- beta-potassium bismuth disulfide, K self-interstitial, defect formation energy minimized over growth conditions: r2SCAN+rVV10 with HSE06 band edges E_form (EF at midgap) 1.75 eV
- InSiP3 [Pnma, No. 62], As substitutional on P, growth environment most conducive to this defect, lattice site 4c (0.13, 0.25, 0.1): r2SCAN with HSE06 band edges E_form (EF at midgap) 0.18 eV
- YSc5N6 [C2/m], C on N's site, site 4i at 0.26 0 0.74, in the growth that favours it most: r2SCAN with HSE06 band edges E_form (EF at midgap) 1.19 eV
- Ag3Sn2Si3P6 [I-43m], Ag vacancy, in the growth that favours it most: r2SCAN with HSE06 band edges E_form (EF at midgap) -0.22 eV
- ordered Cd0.25Zn0.75Se [Amm2, No. 38], Li substitutional on Cd, defect formation energy minimized over growth conditions: r2SCAN+rVV10 with HSE06 band edges E_form (EF at midgap) -0.06 eV
- AgPS [Pnma, No. 62], missing Ag atom, defect formation energy minimized over growth conditions: r2SCAN with HSE06 band edges E_form (EF at midgap) 0.37 eV
- K3AlAs2 [P-1, No. 2], vanadium substitutional on Al, 2i, frac. coords. 0.17 0.11 0.51, growth conditions minimizing the defect's E_form: r2SCAN+rVV10 with HSE06 band edges E_form (EF at midgap) 0.14 eV
- rocksalt lead monotelluride, missing Te atom, defect formation energy minimized over growth conditions: r2SCAN+rVV10 with HSE06 band edges (remark: further charges may be stable) E_form (EF at midgap) 1.13 eV
- KNaSmTaO5 [P4/nmm, No. 129], missing O atom, lattice site 8j, frac. coords. 0.02 0.02 0.67, grown under conditions where the defect forms most readily: r2SCAN with HSE06 band edges (remark: further charges may be stable) E_form (EF at midgap) -1.17 eV
- LiAlGe [F-43m, No. 216], antisite Al on the Li sublattice, defect formation energy minimized over growth conditions: r2SCAN with HSE06 band edges (remark: further charges may be stable) E_form (EF at midgap) 1.38 eV
- chalcopyrite silver selenogallate, N substitutional on Se, defect formation energy minimized over growth conditions: r2SCAN+rVV10 with HSE06 band edges (remark: further charges may be stable) E_form (EF at midgap) 2.41 eV
- Mg2CdS3 [Fdd2, No. 43], missing S atom, 16b site (0.01, 0.08, 0.88), under growth conditions most favorable to the defect: r2SCAN with HSE06 band edges (remark: further charges may be stable) E_form (EF at midgap) 1.86 eV
- BaZn(CO3)F2 [P63/m, No. 176], K substitutional on Ba, defect formation energy minimized over growth conditions: r2SCAN with HSE06 band edges (remark: further charges may be stable) E_form (EF at midgap) -0.51 eV
- silver fluorophosphate (Ag2PO3F) [C2/c, No. 15], antisite O on the F sublattice, defect formation energy minimized over growth conditions: r2SCAN with HSE06 band edges (remark: further charges may be stable) E_form (EF at midgap) 0.51 eV
- orthorhombic SiAs2 [Pbam], N on As's site, site 4g at 0.17 0.29 0, in the growth that favours it most: r2SCAN+rVV10 with HSE06 band edges E_form (EF at midgap) 1.53 eV
- ordered ZnSn0.5Si0.5As2 [I-4, No. 82], Al substitutional on Si, defect formation energy minimized over growth conditions: r2SCAN with HSE06 band edges E_form (EF at midgap) -0.15 eV
- ZnGa2GeN4 [I-42m, No. 121], Mg substitutional on Ga, Δμ from equilibrium with the host's decomposition products: r2SCAN with HSE06 band edges (remark: further charges may be stable) E_form (EF at midgap) 1.26 eV
- calcite-type indium(III) borate, Be substitutional on B, defect formation energy minimized over growth conditions: r2SCAN with HSE06 band edges (remark: further charges may be stable) E_form (EF at midgap) 1.41 eV
- MgCd2Te3 [Cc, No. 9], Li substitutional on Mg, defect formation energy minimized over growth conditions: r2SCAN+rVV10 with HSE06 band edges E_form (EF at midgap) 0.21 eV
- Zn3BeO4 [Pmn21, No. 31], antisite Be on the Zn sublattice, 4b site (0.25, 0.33, 0.5), under growth conditions most favorable to the defect: r2SCAN with HSE06 band edges E_form (EF at midgap) 0.46 eV
- yttrium orthoscandate (YScO3) [Ibca, No. 73], Mg substitutional on Y, Wyckoff position 8e (0, 0.25, 0.04), at the chemical potential limit most favorable to the defect: r2SCAN with HSE06 band edges (remark: further charges may be stable) E_form (EF at midgap) 0.21 eV
- La3AgO6 [P2/m, No. 10], La self-interstitial, Δμ from equilibrium with the host's decomposition products: r2SCAN with HSE06 band edges (remark: further charges may be stable) E_form (EF at midgap) 1.50 eV
- In(SeO3)(OH) [P-1, No. 2], missing O atom, 2i, frac. coords. 0.14 0.16 0.71, growth conditions minimizing the defect's E_form: r2SCAN with HSE06 band edges (remark: further charges may be stable) E_form (EF at midgap) 1.48 eV
- Ca3BN3 [P4/mmm, No. 123], Li substitutional on Ca, Wyck. 2h, x/a = 0.5, y/b = 0.5, z/c = 0.28, allowed chemical potentials that minimize the defect's E_f: r2SCAN with HSE06 band edges (remark: further charges may be stable) E_form (EF at midgap) 0.63 eV